{"compound": "C13H14ClN3O2", "space_group": "P2_1", "method": "DFT-HSE06", "calculated band gap [eV]": 4.43}
{"compound": "Ga4Zn3Sr2Ge", "space_group": "P-4m2", "method": "DFT-r2SCAN", "width of hyperbolic range [eV]": 0.00, "mean interband ε2 from 800 to 2500 nm": 30}
{"compound": "In5P4Sb", "space_group": "Cm", "method": "DFT-PBEsol", "lowest optical phonon at the zone centre (negative if imaginary) [cm⁻¹]": 39.82}
{"compound": "Ga3RhMg3", "space_group": "C2/m", "method": "DFT-r2SCAN", "shear modulus [GPa]": 24.4, "Young's modulus [GPa]": 64.6, "Poisson ratio": 0.32, "density [g/cm³]": 5.01, "hydrostatic bulk modulus [GPa]": 53.7, "universal anisotropy index": 3.3}
{"compound": "ScCuZn4", "space_group": "Pmma", "method": "DFT-r2SCAN", "field gradient Vzz (Sc) [×10²¹ V/m²]": 1.54, "field gradient's asymmetry (Sc)": 0.83, "quadrupole coupling size (Sc) [MHz]": 8.17, "highest NQR line (Sc) [MHz]": 1.62, "field gradient Vzz (Cu) [×10²¹ V/m²]": 2.16, "field gradient's asymmetry (Cu)": 0.32}
{"compound": "SrIrGe", "space_group": "P4/nmm", "method": "r²SCAN+rVV10", "nearest neighbours (Ir–Ge) [Å]": 2.48, "nearest neighbours (Sr–Ge) [Å]": 3.19}
{"compound": "Pd2Li6O7", "space_group": "P-1", "method": "DFT-r2SCAN", "hole mass (at 6° from a) [m_e]": 1.7, "hole mass (at 21° from [011]) [m_e]": 2.8, "hole mass (at 10° from [01−1]) [m_e]": 7.8}
{"compound": "PtInSi", "space_group": "P4/nmm", "system": "-0.75% uniaxial strain along [110]", "method": "TM", "density of states within about 0.2 eV of the Fermi level [states/eV per atom]": 0.313}